First-principles data

| compound | space group | case | theory | core-level shift (CLS) [eV] | initial-state contribution to the core-level shift [eV] | final-state screening contribution to the chemical shift [eV] |
|---|---|---|---|---|---|---|
| tetragonal LaPd₂Si₂ | No. 139 | La 3d, reference: fcc lanthanum, in space group 225 | DFT (r2SCAN) | 0.29 | -0.61 | 0.90 |